| crystal | space group | theory | result |
|---|---|---|---|
| orthorhombic cesium potassium chloride CsKCl2 | Cmcm | HSE06@PBE | calculated band gap 5.88 eV |
| orthorhombic InTeI | Pca21 | a calculation of effective masses (r²SCAN on HSE06+D3's structure, without spin-orbit coupling) | hole effective mass in the lightest direction 1.47 mₑ; hole effective mass in the heaviest direction 2.22 mₑ; energy separation between the highest and second-highest valence bands at the VBM k-point 0.01 eV; minimum interband spacing to the next-higher band over near-edge electron states 0.00 eV; closest approach in energy of the top valence band to the next lower band around the VBM 0.00 eV |
| orthorhombic Pb3O(BO3)F | Pbcm | DD-r²SCANH with spin-orbit coupling | calculated band gap 3.80 eV |
| orthorhombic potassium dysprosium titanium oxide KDyTi2O6 | Pmc21 | r2SCAN | static dielectric constant ε_0 68.8 |